Calculated properties

Formula, Symmetry, Case, Theory, Result
CaPo, Fm-3m, electrons, HSE06 with spin–orbit coupling, highest power factor over relaxation time (300 K) 10 ×10¹⁰ W/(m K² s); highest power factor over relaxation time (600 K) 27 ×10¹⁰ W/(m K² s); highest power factor over relaxation time (900 K) 48 ×10¹⁰ W/(m K² s)
defect chalcopyrite magnesium gallium selenide, -, electron carriers, r2SCAN with spin–orbit coupling, "highest power factor over relaxation time (with a coefficient of at least 100 microvolt per K, 300 K) 1.9 ×10¹⁰ W/(m K² s); highest power factor over relaxation time (with a coefficient of at least 100 microvolt per K, 600 K) 5.0 ×10¹⁰ W/(m K² s)"